Calculations on the 151Eu Mössbauer effect in EuBiO5N (space group Cm) with r²SCAN yield a Eu isomer shift relative to EuF3 of -8.8 mm/s. Calculations on the 151Eu Mössbauer spectrum of EuGa2(SeO3)4 (space group P2/m) with r²SCAN yield a Eu isomer shift relative to EuF3 of -14.2 mm/s, a nuclear quadrupole coupling constant of europium of 6.88 mm/s, a Eu-site Vzz of 5.48 ×10²¹ V/m² and an asymmetry parameter of the electric field gradient at Eu of 0.99.